{"compound": "trigonal TaMn3", "space_group": "P3m1, no. 156", "system": "(01-12) surface plane", "method": "DFT-r2SCAN", "specific surface energy [J m-2]": 2.56}
{"compound": "hexagonal Ta2Fe3Ga", "space_group": "P63/mmc, no. 194", "system": "(20-23) surface plane", "method": "DFT-r2SCAN", "specific surface energy [J m-2]": 2.83}
{"compound": "trigonal Sc3CN", "space_group": "P3m1, no. 156", "system": "(01-11) surface plane", "method": "DFT-r2SCAN", "specific surface energy [J m-2]": 1.57}
{"compound": "hexagonal SrAs2O6", "space_group": "P63/mcm, no. 193", "system": "(10-10) surface plane, terminated by 2 O over As", "method": "DFT-r2SCAN", "specific surface energy [J m-2]": 0.90}
{"compound": "Sr8Zr7RuO24", "space_group": "P-1", "system": "(02-3) surface", "method": "DFT-r2SCAN", "specific surface energy [J m-2]": 1.36}
{"compound": "monoclinic silver cyanate (AgOCN)", "space_group": "P21/m, no. 11", "system": "(100) surface plane", "method": "r2SCAN+rVV10", "specific surface energy [J m-2]": 0.25}
{"compound": "cubic Cs2SiH6", "space_group": "Fm-3m, no. 225", "system": "(110) surface plane, 11.8 Å slab", "method": "N12", "remark": "doubtful: it includes the strain energy of another functional's geometry", "specific surface energy [J m-2]": 0.13}
{"compound": "hexagonal Sc3NiGa3Ge2", "space_group": "P-62m, no. 189", "system": "(10-10) surface plane, 5.7 Å slab", "method": "SevenNet-0 (machine-learned potential)", "specific surface energy [J m-2]": 1.05}
{"compound": "ScZrMnNi3", "space_group": "R3m", "system": "(20-25) surface", "method": "DFT-r2SCAN", "specific surface energy [J m-2]": 2.00}
{"compound": "Eu4OBr6", "space_group": "P63mc", "system": "(11-20) surface, ending in Br (out of EuBr2) over EuBr (out of EuBr2) and Eu2OBr2", "method": "r2SCAN+rVV10", "specific surface energy [J m-2]": 0.36}
{"compound": "orthorhombic potassium pentafluorobismuthate(III) (K2BiF5)", "space_group": "Pnma, no. 62", "system": "(100) surface plane", "method": "r2SCAN+rVV10", "specific surface energy [J m-2]": 0.42}
{"compound": "Cs4BaI5", "space_group": "I4/m", "system": "(101) surface", "method": "DFT-r2SCAN", "specific surface energy [J m-2]": 0.11}
{"compound": "tetragonal Co4Pt4Ni", "space_group": "I4/mmm, no. 139", "system": "(110) surface plane, 11.2 Å slab", "method": "DFT (LDA)", "remark": "doubtful: it includes the strain energy of another functional's geometry", "specific surface energy [J m-2]": 3.00}
{"compound": "tetragonal ordered Mg0.5Zn0.5Te", "space_group": "I-42d, no. 122", "system": "(110) surface plane, 11.1 Å slab", "method": "DFT-PBEsol", "specific surface energy [J m-2]": 0.35}
{"compound": "orthorhombic ScNiGe", "space_group": "Pnma, no. 62", "system": "(210) surface plane, spin-unpolarized", "method": "DFT-r2SCAN", "specific surface energy [J m-2]": 1.68}
{"compound": "Ag2InGaTe2Se2", "space_group": "C2", "system": "(20-1) surface", "method": "DFT-r2SCAN", "specific surface energy [J m-2]": 0.30}